Computed values

formula  space group  theory  result
Ba2ZrTaO6  P4/mmm  SevenNet-0 (machine-learned potential)  volume of the unit cell 148.0 Å³; number of atoms in the cell 10; volume per atom 14.80 Å³
MgBe2TeO6  C2/c  r2SCAN meta-GGA  volume of the unit cell 405.2 Å³; number of formula units Z 4
δ-NbN  -  vdW-DF3-opt2  volume of the unit cell 85.36 Å³; number of formula units Z 4; volume per atom 10.67 Å³
GaBNP  P3m1  MACE-MPA-0 (machine-learned potential)  volume of the unit cell 48.67 Å³; number of formula units Z 1